Task: estimate the HSE06 result for the F_O–V_Ge complex in alpha-quartz germanium oxide (remark: F_O–v_Ge(-3) may not be converged; F_O–v_Ge can rearrange into a lower defect).
Answer: (1-/3-) charge transition level above the VBM 4.18 eV and (1-/3-) charge transition level below the CBM 1.29 eV

Task: estimate the r2SCAN result for a Rh_Si center in a-Si33.33O66.67 (average over sites) (remark: the same calculation in HSE06 failed its lab check; a learned potential made the glass).
Answer: (1+/0) charge transition level above the VBM 0.89 eV, (0/1-) charge transition level above the VBM 2.90 eV and (1-/2-) charge transition level above the VBM 5.14 eV

Task: estimate the HSE06 result for In on Zn's site in AgZn3InS5 in P1 (site 1a at 0.0 0.19 0.59).
Answer: (1+/0) charge transition level above the VBM 2.37 eV and (1+/0) charge transition level below the CBM 0.03 eV

Task: estimate the HSE06 result for a V_Ga center in monoclinic Ga3InN4 in #8 (2a (0.75, 0, 0.09)) (remark: further charges may be stable).
Answer: (3+/2+) charge transition level above the VBM 0.37 eV, (3+/2+) charge transition level below the CBM 1.81 eV, (2+/1+) charge transition level above the VBM 0.67 eV, (2+/1+) charge transition level below the CBM 1.51 eV, (1+/1-) charge transition level above the VBM 1.27 eV and (1+/1-) charge transition level below the CBM 0.91 eV

Task: estimate the r²SCAN with HSE06 band edges result for a Ni_Zn center in tetragonal AlCuS4Zn2 in #121.
Answer: (1+/0) charge transition level above the VBM 0.52 eV, (1+/0) charge transition level below the CBM 2.56 eV, (0/1-) charge transition level above the VBM 1.92 eV and (0/1-) charge transition level below the CBM 1.16 eV

Task: estimate the DD-RSH-CAM result for a Sn_Cu center in kiddcreekite Cu6S8SnW (remark: further charges may be stable).
Answer: (1+/0) charge transition level above the VBM 2.13 eV and (1+/0) charge transition level below the CBM 0.05 eV

Q: What does HSE06 give for a V_Sb center in orthorhombic SbScTe3 in #62?
A: The (1+/1-) charge transition level above the VBM is 0.28 eV, the (1+/1-) charge transition level below the CBM is 0.87 eV, the (1-/3-) charge transition level above the VBM is 0.68 eV and the (1-/3-) charge transition level below the CBM is 0.47 eV.

Task: estimate the HSE06 result for a V_O center in monoclinic BF2KO in #14 (on the 4e position, fractional coordinates 0.14, 0.24, 0.63) (remark: further charges may be stable).
Answer: (2+/0) charge transition level above the VBM 3.27 eV and (2+/0) charge transition level below the CBM 4.84 eV